Be2F3I (Cm, No. 8) (+1% uniaxial strain parallel to [010]) was studied in rev-vdW-DF2, where its strain energy per atom equals 0.482 meV atom⁻¹ and its uniaxial stress σ (positive in tension) equals 1.020 GPa.